Computed values

Sr2Pd6InP (Pmmn)
functional: r2SCAN
cell volume per atom: 20.9 Å3/atom